## CdAgAsS3 [P4322], ion: Mn2+
r²SCAN+U, scaled to measurement results
Mn²⁺ luminescence energy from r2SCAN+U: 1.51 eV

## Sr3TeO6 [P21/c]
r²SCAN+U, scaled to measurement results
Mn²⁺ luminescence energy from r2SCAN+U: 2.32 eV

## Ca4Be3SeO4F12 [P-4m2]
r²SCAN+U, scaled to measurement results
Mn²⁺ luminescence energy from r2SCAN+U: 2.73 eV